tetragonal lanthanum copper phosphide La2Cu6P5 (space group I4/mmm)
functional: DFT-r2SCAN
magnetic moment per atom: 0.00 μB per atom